Simulation summary

formula, space group, functional, result
CdPbP2, No. 122, DFT (LDA), cell volume (Z = 4) 412.0 Å³
Ta3VSe10, No. 6, PET-MAD-S 1.6 (machine-learned potential), unit cell volume 380.4 Å³; number of atoms in the cell 14
ordered In0.5Ga0.5Sb, No. 8, PET-OMAD-S (machine-learned potential), volume of the conventional unit cell 755.2 Å³; number of atoms in the cell 24
Cd2HgF6, No. 71, DFT (PBEsol), unit cell volume 235.7 Å³; number of atoms in the cell 18
Fe3PdAl4, No. 123, DFT (r2SCAN), volume of the conventional unit cell (8 atoms) 104.1 Å³
Mg2Mo4Ni5Rh, No. 139, MACE-MPA-0 (machine-learned potential), unit cell volume 325.0 Å³; number of atoms in the cell 24
PdCuSn, No. 129, SOGGA, unit cell volume (Z = 2) 97.07 Å³
TiGa, No. 63, hybrid DFT (HSE06), cell volume 126.8 Å³; number of atoms in the cell 8; volume per atom 15.86 Å³
BaCaV2O7, Pnma, r2SCAN+U, conventional cell volume (44 atoms) 664.8 Å³
Ho2ScNi2, No. 127, DFT (r2SCAN), unit cell volume 201.3 Å³; number of atoms in the cell 10; volume per atom 20.13 Å³
schafarzikite-type NiSb2O4, -, r2SCAN+U, cell volume V 423.4 Å³; number of atoms in the cell 28
La2SrSnO6, No. 148, PET-OMAD-S (machine-learned potential), "unit-cell volume (hexagonal axes, 30 atoms) 482.9 Å³"